{"compound": "Li2SnF6", "space_group": "P321", "system": "-1% biaxial strain in the (10-10) plane", "method": "DFT-PBEsol", "remark": "doubtful: the cell isn't fully relaxed", "me* [m_0]": 0.78}
{"compound": "Zr₂AsP", "space_group": "R3m", "method": "DFT-r2SCAN", "imaginary dielectric function ε2 (interband only) at 0.5 eV": 26, "imaginary dielectric function ε2 (interband only) at 0.75 eV": 53, "imaginary dielectric function ε2 (interband only) at 1 eV": 39, "imaginary dielectric function ε2 (interband only) at 1.25 eV": 29, "imaginary dielectric function ε2 (interband only) at 1.5 eV": 22, "imaginary dielectric function ε2 (interband only) at 2 eV": 22}
{"compound": "CuBa₄LiC₂O₁₀", "space_group": "I-42m", "system": "-0.75% uniaxial strain along [100]", "method": "PET-OMAD-S+D3(BJ) (machine-learned potential)", "lowest zone-centre optic mode frequency (negative when imaginary) [cm-1]": 68.46}
{"compound": "glassy SiO₂–Al₂O₃ (82.4 mol% SiO₂, 17.6 mol% Al₂O₃)", "method": "r2SCAN+rVV10", "remark": "a learned potential made the glass", "300 K min. thermal conductivity (Cahill-Pohl) [W/(m K)]": 1.1, "high-temperature k_min from the Cahill model [W/(m K)]": 1.3, "longitudinal sound velocity [km/s]": 6.11, "transverse speed of sound [km/s]": 3.63}
{"compound": "Sc2TeSe2", "space_group": "C2", "method": "r2SCAN+rVV10", "formation enthalpy [eV atom⁻¹]": -1.78}
{"compound": "PdRbCsS₂", "space_group": "Imm2", "method": "r2SCAN+rVV10", "Vzz at the Cs nucleus [×10²¹ V/m²]": 8.82, "η of the EFG at Cs": 0.54, "magnitude of the Cs quadrupole coupling constant [MHz]": 0.731, "Cs NQR frequency ν_NQR (highest line) [MHz]": 0.152, "Vzz at the Rb nucleus [×10²¹ V/m²]": 4.76, "η of the EFG at Rb": 0.65}
{"compound": "LiCaLuF6", "space_group": "P3", "system": "+1.6% uniaxial strain along [1-100], other dimensions held", "method": "DFT-r2SCAN", "calculated bandgap [eV]": 8.49}
{"compound": "MgHfWO6", "space_group": "P42nm", "system": "at 300 K", "method": "DFT-r2SCAN", "50% thermal conductivity accumulation frequency at 100 nm grain size [cm-1]": 78, "90% thermal conductivity accumulation frequency at 100 nm grain size [cm-1]": 238}